Computed values

[PBEsol+DMFT] Hf3VCN3 (Pmmm), on the lattice of Hf3TiCN3: long-time d-shell moment in the paramagnet (maximum over sites) = 2.314 Bohr magnetons, largest instantaneous d-shell magnetic moment = 2.630 Bohr magnetons
[PBEsol+DMFT] AlB2-type molybdenum diboride, -1% uniaxial strain along [1-100]: long-time d-shell moment in the paramagnet (maximum over sites) = 0.147 Bohr magnetons, largest instantaneous d-shell magnetic moment = 1.743 Bohr magnetons, effective mass enhancement = 1.139
[PBEsol+DMFT] N₄Nb₂TiW (P3m1): long-time d-shell moment in the paramagnet (maximum over sites) = 0.134 Bohr magnetons, largest instantaneous d-shell magnetic moment = 1.577 Bohr magnetons, effective mass enhancement = 1.133
[PBEsol+DMFT] Zr2CoZn (P4/mmm) (remark: not the ground state): long-time d-shell moment in the paramagnet (maximum over sites) = 0.549 Bohr magnetons, largest instantaneous d-shell magnetic moment = 1.531 Bohr magnetons
[PBEsol+DMFT] GaRh₃ (Fm3̄m): long-time d-shell moment in the paramagnet (maximum over sites) = 0.340 Bohr magnetons, largest instantaneous d-shell magnetic moment = 1.305 Bohr magnetons, effective mass enhancement = 1.371
[PBEsol+DMFT] AuRhTa₂ (P4/mmm): long-time d-shell moment in the paramagnet (maximum over sites) = 0.070 Bohr magnetons, largest instantaneous d-shell magnetic moment = 1.239 Bohr magnetons, effective mass enhancement = 1.035
[PBEsol+DMFT] Co₂Si₂Ti (I4/mmm): long-time d-shell moment in the paramagnet (maximum over sites) = 0.151 Bohr magnetons, largest instantaneous d-shell magnetic moment = 1.625 Bohr magnetons, effective mass enhancement = 1.261
[PBEsol+DMFT] FeMn4Ge3 (P4/mmm): long-time d-shell moment in the paramagnet (maximum over sites) = 1.817 Bohr magnetons, largest instantaneous d-shell magnetic moment = 2.474 Bohr magnetons
[PBEsol+DMFT] OPb₂Ti₆ (101̄0) (P3̄m1), 10.3 Å film: long-time d-shell moment in the paramagnet (maximum over sites) = 0.514 Bohr magnetons, largest instantaneous d-shell magnetic moment = 1.709 Bohr magnetons, effective mass enhancement = 1.462
[PBEsol+DMFT] CoAu8 (I4/mmm) (remark: not the ground state): long-time d-shell moment in the paramagnet (maximum over sites) = 1.880 Bohr magnetons, largest instantaneous d-shell magnetic moment = 1.958 Bohr magnetons
[PBEsol+DMFT] MnPt2Pd6 (C2/m) (remark: not the ground state): long-time d-shell moment in the paramagnet (maximum over sites) = 4.064 Bohr magnetons, largest instantaneous d-shell magnetic moment = 4.149 Bohr magnetons
[PBEsol+DMFT] Cr3WTi2C6 (C2/m): long-time d-shell moment in the paramagnet (maximum over sites) = 0.996 Bohr magnetons, largest instantaneous d-shell magnetic moment = 2.129 Bohr magnetons, effective mass enhancement = 2.034
[PBEsol+DMFT] O₅Sr₂Ti₂ (Pmmm): long-time d-shell moment in the paramagnet (maximum over sites) = 0.323 Bohr magnetons, largest instantaneous d-shell magnetic moment = 1.311 Bohr magnetons, effective mass enhancement = 1.518
[PBEsol+DMFT] Al₂Fe₃Ge (P6₃/mmc): long-time d-shell moment in the paramagnet (maximum over sites) = 1.203 Bohr magnetons, largest instantaneous d-shell magnetic moment = 2.021 Bohr magnetons, effective mass enhancement = 3.099
[PBEsol+DMFT] AsCaPPd₂ (I4mm): long-time d-shell moment in the paramagnet (maximum over sites) = 0.021 Bohr magnetons, largest instantaneous d-shell magnetic moment = 0.707 Bohr magnetons, effective mass enhancement = 1.021
[PBEsol+DMFT] O₆SnTiZn₂ (R3): long-time d-shell moment in the paramagnet (maximum over sites) = 0.027 Bohr magnetons, largest instantaneous d-shell magnetic moment = 1.160 Bohr magnetons